Calculations on CoGdO2 (R-3m) with DFT (PBE) yield a conventional cell volume (hexagonal axes, Z = 3) of 196.4 Å³.
Calculations on BiMg3Rh3 (R-3m) with r2SCAN meta-GGA yield a unit cell volume (hexagonal axes) of 371.5 Å³, a number of formula units Z of 3 and a volume per atom of 17.69 Å³.
With DFT (PBEsol), we obtain for Ga2N5Sc2Y (R3m) a cell volume V (hexagonal axes, 30 atoms) of 333.0 Å³ and a volume per atom of 11.10 Å³.
Calculations on NiSe2 (P-3m1) with r²SCAN+rVV10 yield a conventional cell volume of 54.19 Å³, a number of formula units Z of 1 and a volume per atom of 18.06 Å³.
With r2SCAN meta-GGA, we obtain for SrRh2B2 (Fddd) a unit cell volume (Z = 8) of 604.5 Å³.
Calculations on F6HgKLi (P312) with HSEsol yield a conventional cell volume (9 atoms) of 142.7 Å³.
With r2SCAN meta-GGA, we obtain for Ba5In8La2Sr (I4/mmm) a volume of the conventional unit cell of 1153 Å³, a number of formula units Z of 2 and a volume per atom of 36.04 Å³.
With DFT (PBE), we obtain for GeHf2O8Si (Immm) a volume of the unit cell of 259.1 Å³ and a number of atoms in the cell of 24.
With r2SCAN meta-GGA, we obtain for BaKSb (P6_3/mmc) a volume of the unit cell of 234.6 Å³, a number of formula units Z of 2 and a volume per atom of 39.11 Å³.
With r²SCAN+U, we obtain for spinel GeNi2O4 a cell volume V (56 atoms) of 559.4 Å³.
With WC, we obtain for TiVGe2 (Pmm2) a unit cell volume (4 atoms) of 60.04 Å³.
With r²SCAN+rVV10, we obtain for Ba5Bi3O (I4/mcm) a unit cell volume of 1380 Å³ and a number of formula units Z of 4.
Calculations on BrF2V (I4_1/amd) with r²SCAN+U yield a volume of the unit cell (Z = 8) of 648.3 Å³.
Calculations on RaSn3 (P6_3/mmc) with r2SCAN meta-GGA yield a cell volume (Z = 2) of 273.5 Å³.
With r²SCAN+U, we obtain for Co3CuO4 (P-4m2) a conventional cell volume (Z = 2) of 185.3 Å³.
Calculations on grossular garnet Al2Ca3O12Si3 with revTPSS yield a unit cell volume (160 atoms) of 1678 Å³ and a volume per atom of 10.49 Å³.